First-principles data

Q: What does r²SCAN give for ZnMoN<sub>2</sub> in P6<sub>3</sub>mc?
A: The net moment is 0.00 μB/atom.

Q: What does r²SCAN give for a (100)-oriented SrNbO<sub>3</sub> surface in Pnma?
A: The surface energy is 1.46 J/m2.

Task: estimate the r²SCAN result for Bi<sub>2</sub>CdTcO<sub>6</sub> in R3.
Answer: sizes of spin moments (with spin-orbit coupling, Tc) 1.68 μB

Q: What does r²SCAN give for Fe2Sn in Pnma?
A: The density is 8.50 g/cm³.

Task: estimate the r²SCAN result for WRhPt4 in Pmmm.
Answer: site moments (Rh) 0.88 μB

Task: estimate the r²SCAN result for Y<sub>8</sub>Si<sub>5</sub>As in I-4.
Answer: mean Bader charge (Y) 1.60 e, mean Bader charge (Si) -2.17 e and mean Bader charge (As) -1.94 e

Q: What does r2SCAN+U give for Co(SO<sub>4</sub>)F in P-1 (T/K = 300)?
A: The frequency below which heat is carried in 100 nm grains (50%) is 81 cm-1 and the frequency below which heat is carried in 100 nm grains (90%) is 273 cm-1.

Task: estimate the BEEF-vdW result for CrPt<sub>6</sub>Ga in P4/mmm.
Answer: density of states within about 0.4 eV of the Fermi level 0.947 states/eV per atom, spin polarisation near the Fermi level 41.41 % and largest spin moment on one atom 2.836 μB

Task: estimate the r2SCAN shifted to the HSE06 gap result for YAsP<sub>4</sub> in P2<sub>1</sub>/m.
Answer: refractive index at 589 nm (at 5° from c) 3.52, refractive index at 589 nm (along b) 3.94 and refractive index at 589 nm (nearly perpendicular to the bc plane) 4.11

Q: What does r²SCAN give for alpha-BiBO?
A: The powder d is 2.21 pm/V, the largest d with pump and harmonic polarised alike is 3.67 pm/V and the Miller ratio is 0.179 pm/V.

Task: estimate the r²SCAN result for Ba<sub>2</sub>Mn<sub>3</sub>ZnGe<sub>4</sub> in P4/nmm.
Answer: bulk modulus 58 GPa

Task: estimate the HSE06 result for a (001)-oriented LaTa<sub>3</sub>O<sub>9</sub> surface in C2/m (La<sub>2</sub>O<sub>3</sub>-terminated, with 6 O beneath, from the bulk band edges).
Answer: surface electron affinity 1.53 eV

Task: estimate the r2SCAN+rVV10 shifted to the HSE06 gap result for C<sub>7</sub>H<sub>13</sub>NO<sub>2</sub> in P-1.
Answer: onset of direct absorption at 1 per μm 6.89 eV, theoretical onset above band gap 0.23 eV, onset of direct absorption at 10 per μm 7.70 eV, direct absorption at 589 nm 0.00 per μm and efficiency of an ideal solar cell 0.5 μm thick by direct absorption 0.0 %

Q: What does r²SCAN give for Ta<sub>3</sub>W in R-3m?
A: The mean Bader charge (Ta) is 0.24 e and the mean Bader charge (W) is -0.73 e.

Task: estimate the r²SCAN result for La<sub>3</sub>Cu<sub>2</sub>Ga<sub>9</sub> in Immm.
Answer: states at the Fermi level per eV per atom of its element (La 5d) 0.82, states at the Fermi level per eV per atom of its element (La 4f) 0.089, states at the Fermi level per eV per atom of its element (Cu 3d) 0.13, states at the Fermi level per eV per atom of its element (Ga 4s) 0.062 and states at the Fermi level per eV per atom of its element (Ga 4p) 0.23

Q: What does PBEsol with the coupling to phonons give for Ba<sub>6</sub>Pd<sub>2</sub>Ag in P-31m?
A: The Sommerfeld coefficient γ is 14.57 mJ/(mol K²).